Crystal  Symmetry  System  Theory  Result
Sc2CoCu2  I4/mmm  -  r2SCAN meta-GGA  computed band gap 0.00 eV
B2NP  I-42d  -2.4% isotropic strain within the (001) plane  B3PW91  computed smallest direct gap 4.081 eV
C11H11CuNO7  P-1  -  r2SCAN+rVV10  energy above hull 163 meV/atom; cohesive energy 5.02 eV/atom; density 1.94 g/cm³
monoclinic zirconia  -  C_O–F_O  r2SCAN meta-GGA  lowest energy found relative to the nearest pair (charge -1, 3.6 Å apart) 0.23 eV; lowest energy found relative to the nearest pair (charge -1, 4.04 Å apart) 0.13 eV; lowest energy found relative to the nearest pair (charge -1, 4.05 Å apart) 0.22 eV; lowest energy found relative to the nearest pair (charge -1, 4.2 Å apart) 0.19 eV; lowest energy found relative to the nearest pair (charge -1, 4.3 Å apart) 0.03 eV; lowest energy found relative to the nearest pair (charge -1, 4.64 Å apart) 0.30 eV